hafnium zirconium nitride (HfZrN₂) (space group P6₃/mmc) | DFT-r2SCAN | unit cell volume: 94.64 Å³ | number of formula units Z: 2
Th₂GeS (space group P4/nmm) | DFT-PBE | unit cell volume: 206.9 Å³ | number of atoms in the cell: 8 | volume per atom: 25.86 Å³
samarium chromite (SmCrO₃) (space group Pnma) | revPBE+D3 | unit cell volume: 225.8 Å³ | number of atoms in the cell: 20 | volume per atom: 11.29 Å³
CsCl-type HfRu | DFT (LDA) | unit cell volume (2 atoms): 32.18 Å³
niobium chromium molybdenum boride (Nb₄CrMoB₄) (space group P4/m) | DFT-PBEsol | unit cell volume (10 atoms): 116.1 Å³
magnesium cadmium zinc sulfide (MgCd₂ZnS₄) (space group P3m1) | PET-OMAD-S (machine-learned potential) | unit cell volume: 182.3 Å³ | number of atoms in the cell: 8
Hg₂PbSiP₄ (space group I4̄) | DFT-r2SCAN | unit cell volume: 383.4 Å³ | number of atoms in the cell: 16
LuNbN₂F₂ (space group P4̄m2) | PET-MAD-S 1.6 (machine-learned potential) | unit cell volume (6 atoms): 71.31 Å³ | volume per atom: 11.88 Å³
lithium tantalum oxide (Li₅Ta₃O₁₀) (space group P1̄) | DFT-r2SCAN | unit cell volume: 384.5 Å³ | number of formula units Z: 2 | volume per atom: 10.68 Å³
magnesium tantalum oxide (Mg₂TaO₃) (space group C2/m) | MACE-MPA-0 (machine-learned potential) | unit cell volume: 123.4 Å³ | number of atoms in the cell: 12
AuAg2In (space group I4/mmm) | PET-OMAD-S (machine-learned potential) | unit cell volume (8 atoms): 142.0 Å³
calcite-type cadmium carbonate | PBEsol+D3(BJ) | unit cell volume (hexagonal axes, Z = 6): 338.7 Å³
Hf4RhPd (space group P4/mmm) | DFT-HSE06 | unit cell volume (Z = 1): 114.6 Å³ | volume per atom: 19.11 Å³
C₃H₁₀N₂O₃ (space group P2₁/c) | r²SCAN+rVV10 | unit cell volume (72 atoms): 534.2 Å³ | volume per atom: 7.420 Å³
Hg₃Te₂Br₂ (space group I2₁3) | HSE06+D3 | unit cell volume (28 atoms): 855.7 Å³
Na₃Li(SO₄)₂·6H₂O (space group R3c) | optB88-vdW | unit cell volume (hexagonal axes): 1839 Å³ | number of formula units Z: 6 | volume per atom: 9.580 Å³
Mg₂GeSiN₄ (space group Pmn2₁) | DFT-PBEsol | unit cell volume: 178.7 Å³ | number of formula units Z: 2
Ag2InGaSe4 (space group I-42m) | DFT-r2SCAN | unit cell volume: 422.2 Å³ | number of formula units Z: 2
Y-Sc compound Y₂Sc (space group Cm) | DFT-r2SCAN | unit cell volume: 369.0 Å³ | number of formula units Z: 4 | volume per atom: 30.75 Å³
Y2Ni4Ga3Al (space group P-4m2) | DFT-r2SCAN | unit cell volume (10 atoms): 160.3 Å³
Ta-Nb-V-W compound TaNbVW (space group F4̄3m) | DFT-r2SCAN | unit cell volume (16 atoms): 259.3 Å³
rubidium copper iron telluride (RbCuFeTe₂) (space group I4̄m2) | DFT-PBEsol (remark: not the ground state) | unit cell volume: 259.4 Å³ | number of formula units Z: 2
magnesium cadmium mercury telluride (MgCd₂Hg₂Te₅) (space group Imm2) | DFT (LDA) | unit cell volume (20 atoms): 672.1 Å³ | volume per atom: 33.60 Å³
BiVO4 (space group P4/nbm) | DFT-PBEsol | unit cell volume (12 atoms): 149.6 Å³ | volume per atom: 12.47 Å³
BaSrFe2Rh2P4 (space group C222) | rev-vdW-DF2 | unit cell volume: 362.0 Å³ | number of atoms in the cell: 20
CsRb3Lu4O8 (space group R-3m) | DFT-r2SCAN | unit cell volume (hexagonal axes): 797.8 Å³ | number of formula units Z: 3 | volume per atom: 16.62 Å³
copper beryllium tin telluride (Cu₂BeSnTe₄) (space group I4̄2m) | DFT-r2SCAN | unit cell volume: 434.9 Å³ | number of formula units Z: 2
VTe2 (space group P-3m1) | rVV10 | unit cell volume (Z = 1): 79.72 Å³ | volume per atom: 26.57 Å³
francium barium chromium fluoride (FrBaCrF₅) (space group I4/mmm) | r²SCAN+U+rVV10 | unit cell volume (32 atoms): 588.2 Å³
La₂AgSBr₅ (space group Pm) | DFT-r2SCAN | unit cell volume (9 atoms): 268.8 Å³
CuAl3 (space group Pm-3m) | DFT-PBE | unit cell volume (4 atoms): 60.91 Å³
tungsten niobium silicide (W₂NbSi₆) (space group Fmmm) | r²SCAN+SOC | unit cell volume: 496.1 Å³ | number of atoms in the cell: 36 | volume per atom: 13.78 Å³